Computed values

Q: What does DFT (r2SCAN) give for CaTm2S4 (space group Pnma)?
A: The mean on site force constant (Ca) is 72 N/m, the mean on site force constant (Tm) is 143 N/m and the mean on site force constant (S) is 111 N/m.

Task: estimate the DFT (r2SCAN) result for SrPO$_{3}$F (space group P2$_{1}$/c).
Answer: mean on site force constant (Sr) 109 N/m, mean on site force constant (P) 1056 N/m, mean on site force constant (O) 354 N/m and mean on site force constant (F) 193 N/m

Q: What does DFT (r2SCAN) give for langasite-type La$_{3}$Ga$_{5}$HfO$_{14}$?
A: The mean on site force constant (La) is 170 N/m, the mean on site force constant (Ga) is 366 N/m, the mean on site force constant (Hf) is 395 N/m and the mean on site force constant (O) is 216 N/m.

Q: What does r2SCAN+rVV10 give for BaLaCuSe$_{2}$S (space group Cmcm)?
A: The mean on site force constant (Ba) is 65 N/m, the mean on site force constant (La) is 136 N/m, the mean on site force constant (Cu) is 46 N/m, the mean on site force constant (Se) is 90 N/m and the mean on site force constant (S) is 98 N/m.

Q: What does DFT (r2SCAN) give for ZrGa$_{2}$ (space group Cmmm)?
A: The mean on site force constant (Zr) is 178 N/m and the mean on site force constant (Ga) is 102 N/m.

Task: estimate the DFT (r2SCAN) result for LuAlO$_{3}$ (space group Pnma).
Answer: mean on site force constant (Lu) 261 N/m, mean on site force constant (Al) 321 N/m and mean on site force constant (O) 238 N/m

Q: What does DFT (r2SCAN) give for Fe2Al3Si3 (space group P21/c)?
A: The mean on site force constant (Fe) is 246 N/m, the mean on site force constant (Al) is 148 N/m and the mean on site force constant (Si) is 176 N/m.

Task: estimate the r2SCAN+U result for BaCr(PO$_{4}$)$_{2}$ (space group C2/m).
Answer: mean on site force constant (Ba) 79 N/m, mean on site force constant (Cr) 447 N/m, mean on site force constant (P) 917 N/m and mean on site force constant (O) 331 N/m

Task: estimate the DFT (r2SCAN) result for LaMn$_{2}$SiN (space group Cmcm).
Answer: mean on site force constant (La) 131 N/m, mean on site force constant (Mn) 161 N/m, mean on site force constant (Si) 144 N/m and mean on site force constant (N) 154 N/m

Q: What does r2SCAN+rVV10 give for CaCuMnTe$_{3}$ (space group P2$_{1}$/m)?
A: The mean on site force constant (Ca) is 51 N/m, the mean on site force constant (Cu) is 60 N/m, the mean on site force constant (Mn) is 70 N/m and the mean on site force constant (Te) is 80 N/m.

Q: What does DFT (r2SCAN) give for KBaPO$_{4}$ (space group Pnma)?
A: The mean on site force constant (K) is 38 N/m, the mean on site force constant (Ba) is 111 N/m, the mean on site force constant (P) is 998 N/m and the mean on site force constant (O) is 299 N/m.

Task: estimate the r2SCAN+rVV10 result for RbAgZrSeS2 (space group P21/m).
Answer: mean on site force constant (Rb) 32 N/m, mean on site force constant (Ag) 74 N/m, mean on site force constant (Zr) 155 N/m, mean on site force constant (Se) 100 N/m and mean on site force constant (S) 116 N/m